crystal; method; remark; result
P63mc CdS(10-10) on P4/nbm BaAl2Te4(100); r2SCAN+rVV10 with HSE06 band edges; -; "barrier height for holes going from CdS to BaAl2Te4 -0.606 eV; barrier height for electrons going from BaAl2Te4 to CdS -0.426 eV"
Fd-3m Si(110) on I-42d ZnSnP2(110); r2SCAN+rVV10; not checked against measurements; "barrier height for holes going from Si to ZnSnP2 0.02 eV; barrier height for electrons going from ZnSnP2 to Si -0.52 eV"
SrCO3 (001)/AgInTe2 (110) interface; r2SCAN+rVV10 with HSE06 band edges; -; "barrier height for holes going from SrCO3 to AgInTe2 -1.56 eV; barrier height for electrons going from AgInTe2 to SrCO3 4.04 eV"
R-3m Ba3As2O8(0001) on P63mc ZnO(11-20); r2SCAN+rVV10 with HSE06 band edges; -; "barrier height for holes going from Ba3As2O8 to ZnO -0.52 eV; barrier height for electrons going from ZnO to Ba3As2O8 3.23 eV"
SnF4 (001)/InP (110) interface, coincidence cell 2; r2SCAN+rVV10 with HSE06 band edges; -; "barrier height for holes going from SnF4 to InP -5.28 eV; barrier height for electrons going from InP to SnF4 -1.12 eV"
InI (010)/MgTa2O6 (100) interface; r2SCAN+rVV10 with HSE06 band edges; -; "barrier height for holes going from InI to MgTa2O6 4.37 eV; barrier height for electrons going from MgTa2O6 to InI 1.34 eV"
P4/nmm BiOI(001) on Pnma Sb2Se3(100); r2SCAN+rVV10 with HSE06 band edges; -; "barrier height for holes going from BiOI to Sb2Se3 -1.35 eV; barrier height for electrons going from Sb2Se3 to BiOI -0.677 eV"
GeS (001)/ThCu2P2 (0001) interface; r2SCAN+rVV10 with HSE06 band edges; -; "barrier height for holes going from GeS to ThCu2P2 -0.80 eV; barrier height for electrons going from ThCu2P2 to GeS 0.54 eV"
Pnma Sr2Sn(001) on F-43m GaP(100); r2SCAN+rVV10 with HSE06 band edges; -; "barrier height for holes going from Sr2Sn to GaP 1.02 eV; barrier height for electrons going from GaP to Sr2Sn -0.666 eV"
4H SiC(10-10) on P42/mnm TiO2(110); r2SCAN+rVV10 with HSE06 band edges; -; "barrier height for holes going from SiC to TiO2 2.16 eV; barrier height for electrons going from TiO2 to SiC 1.92 eV"
MgO (100)/Cu2CdSnTe4 (001) interface; r2SCAN+rVV10 with HSE06 band edges; -; "barrier height for holes going from MgO to Cu2CdSnTe4 -2.16 eV; barrier height for electrons going from Cu2CdSnTe4 to MgO 4.02 eV"
I-42d CuGaTe2(110) on P213 ZrOS(110); r2SCAN+rVV10 with HSE06 band edges; -; "barrier height for holes going from CuGaTe2 to ZrOS 2.21 eV; barrier height for electrons going from ZrOS to CuGaTe2 -0.0708 eV"
InGaZnO4 (11-20)/Ca2AsI (0001) interface; r2SCAN+rVV10 with HSE06 band edges; -; "barrier height for holes going from InGaZnO4 to Ca2AsI -1.23 eV; barrier height for electrons going from Ca2AsI to InGaZnO4 -0.34 eV"
Te (10-10)/AlInP2 (001) [zincblende (100)] interface; r2SCAN+rVV10 with HSE06 band edges; -; "barrier height for holes going from Te to AlInP2 1.26 eV; barrier height for electrons going from AlInP2 to Te -0.517 eV"
CaS (100)/BaS3 (100) interface; r2SCAN+rVV10 with HSE06 band edges; -; "barrier height for holes going from CaS to BaS3 -0.137 eV; barrier height for electrons going from BaS3 to CaS 0.807 eV"
GaP (110)/Rb2S (110) interface; r2SCAN+rVV10 with HSE06 band edges; -; "barrier height for holes going from GaP to Rb2S 1.42 eV; barrier height for electrons going from Rb2S to GaP 0.67 eV"
Pnnm CaCl2(010) on I-43d Bi4Si3O12(110); r2SCAN+rVV10 with HSE06 band edges; -; "barrier height for holes going from CaCl2 to Bi4Si3O12 -0.263 eV; barrier height for electrons going from Bi4Si3O12 to CaCl2 1.95 eV"
SrBi2Ta2O9 (100)/ZnGa2Se4 (100) interface; r2SCAN+rVV10 with HSE06 band edges; -; "barrier height for holes going from SrBi2Ta2O9 to ZnGa2Se4 -2.37 eV; barrier height for electrons going from ZnGa2Se4 to SrBi2Ta2O9 -1.06 eV"
F-43m InAs(100) on P4mm BaTiO3(100); r2SCAN+rVV10 with HSE06 band edges; -; "barrier height for holes going from InAs to BaTiO3 2.97 eV; barrier height for electrons going from BaTiO3 to InAs -0.02 eV"
B6O (10-11)/BiInO3 (100) interface; r2SCAN+rVV10 with HSE06 band edges; -; "barrier height for holes going from B6O to BiInO3 0.902 eV; barrier height for electrons going from BiInO3 to B6O -0.133 eV"
Fm-3m PbS(100) on P-3m1 Ag2BaS2(10-11); r2SCAN+rVV10 with HSE06 band edges; -; barrier height for holes going from PbS to Ag2BaS2 0.71 eV
BaTe2 (112)/AgScSe2 (10-10) interface; r2SCAN+rVV10 with HSE06 band edges; -; "barrier height for holes going from BaTe2 to AgScSe2 0.11 eV; barrier height for electrons going from AgScSe2 to BaTe2 -0.16 eV"
NaI (100)/CdZnTe2 (001) [zincblende (100)] interface; r2SCAN+rVV10 with HSE06 band edges; -; "barrier height for holes going from NaI to CdZnTe2 -1.82 eV; barrier height for electrons going from CdZnTe2 to NaI 1.12 eV"
P42/mmc PtS(110) on Pnma Mg2SiO4(100); r2SCAN+rVV10 with HSE06 band edges; -; "barrier height for holes going from PtS to Mg2SiO4 3.42 eV; barrier height for electrons going from Mg2SiO4 to PtS -1.80 eV"